Computed values

| formula | space group | theory | bulk-to-shear modulus ratio | longitudinal sound velocity [km/s] | shear sound velocity [km/s] | average acoustic velocity [km/s] | Debye temperature [K] | theoretical minimum κ$_{L}$ [W m-1 K-1] |
|---|---|---|---|---|---|---|---|---|
| Ba$_{5}$P$_{4}$ | Cmce | r²SCAN+rVV10 | 1.97 | 3.75 | 2.06 | 2.30 | 215 | 0.43 |
| C6H16O4SSn | P-1 | r²SCAN+rVV10 | 2.22 | 3.17 | 1.68 | 1.88 | 266 | 0.82 |